formula; symmetry; method; result
tetragonal AlAs₄GaMgSn; I4̄, No. 82; TM; "unit-cell volume 395.7 Å³; number of formula units Z 2"
cubic GaSb; -; OFR2; "unit-cell volume (8 atoms) 225.5 Å³; volume per atom 28.19 Å³"
Sr2CdH6; I4/mmm; TPSSh; "unit-cell volume 230.8 Å³; number of atoms in the cell 18"
2H-WSe2; P63/mmc; r2SCAN; unit-cell volume (Z = 2) 130.6 Å³
WC-type CTa; P6̄m2, No. 187; PBEsol; "unit-cell volume 22.68 Å³; number of formula units Z 1; volume per atom 11.34 Å³"
rhombohedral Cs₃Ir₂O₆; R3̄, No. 148; r2SCAN; unit-cell volume (hexagonal axes, 66 atoms) 1309 Å³
ScVO4; P2/c; PBEsol; "unit-cell volume 120.5 Å³; number of atoms in the cell 12"
MgAl2ZrO6; P-3m1; PBEsol; unit-cell volume (10 atoms) 105.7 Å³
trigonal Te; P3₂21, No. 154; PBE+D3(BJ); unit-cell volume (3 atoms) 98.26 Å³
monoclinic Ba₂O₈Si₃; P2₁, No. 4; r2SCAN; unit-cell volume (Z = 4) 817.4 Å³
rhombohedral CdMgO₂; R3m, No. 160; PET-MAD-S 1.6 (machine-learned potential); "unit-cell volume (hexagonal axes) 167.2 Å³; number of formula units Z 3; volume per atom 13.93 Å³"
orthorhombic EuIn₄Ir; Cmcm, No. 63; r2SCAN; unit-cell volume (24 atoms) 569.3 Å³
monoclinic PdS₅V₂; C2/m, No. 12; r2SCAN; "unit-cell volume 562.9 Å³; number of atoms in the cell 32"
trigonal Ga₃In₂N₆Y; P31m, No. 157; PET-OMAD-S (machine-learned potential); unit-cell volume (Z = 1) 165.5 Å³
MgMnSe2; R3m; r2SCAN+rVV10; "unit-cell volume (hexagonal axes) 304.7 Å³; number of atoms in the cell 12; volume per atom 25.39 Å³"
orthorhombic C₂O₆Ti; C222, No. 21; PBEsol; "unit-cell volume (18 atoms) 204.6 Å³; volume per atom 11.37 Å³"